First-principles data

RaEuHfZrO6 [F-43m] was studied in r2SCAN, where its ΔE$_{hull}$ equals 45 meV/atom, its energy of cohesion equals 6.80 eV atom⁻¹, its density ρ equals 8.44 g/cc and its formation energy with SOC equals -3.519 eV atom⁻¹.
Within r2SCAN, ordered Cs$_{0.2}$Rb$_{0.8}$F [C2/m, no. 12] is found to have an average distance between Rb and its 6 nearest neighbours of 2.835 Å.
Cu2 K2 S4 Th1 [C2/m, no. 12] (at 3 GPa) was studied in HISS, where its lowest zone-center optical phonon frequency (negative if imaginary) equals 79.24 cm^-1.
Within r²SCAN+rVV10, K2Y2TeS6 [C2/m] is found to have an average Bader charge of K of 0.82 e, an average Bader charge of Y of 2.02 e, an average Bader charge of Te of 1.32 e and an average Bader charge of S of -1.17 e.
Br1 Ca1 I2 K1 [Cmcm, no. 63] was studied in PBEsol, where its electron effective mass equals 0.62 m_e.
Ge1 La1 Mg1 Si1 [I4$_1$/amd, no. 141] was studied in r2SCAN, where its shear modulus G equals 55.3 GPa, its Young modulus equals 132 GPa, its Poisson's ratio equals 0.20, its density ρ equals 4.96 g/cc, its bulk modulus equals 72.1 GPa and its universal anisotropy index (5G_V/G$_R$ + K$_V$/K$_R$ − 6) equals 0.06.
Within PET-MAD-S 1.6 (machine-learned potential), HfTiRh6In4 [Amm2] (-2% biaxial strain in the (001) plane) (remark: doubtful: it relaxed to a cell whose proportions differ from the given one's by over 8%) is found to have a strain energy of 10.91 meV/atom and an average in-plane stress (tensile positive) of -5.518 GPa.
B7 Br1 Co3 O13 [F222, no. 22] was studied in HSE06, where its theoretical band gap equals 4.83 eV.